{"formula": "TiF", "sg": "R-3m", "case": "+1% biaxial strain in the (0001) plane", "xc": "rVV10", "lowest zone-center optical phonon frequency (negative if imaginary) [cm⁻¹]": 141.2}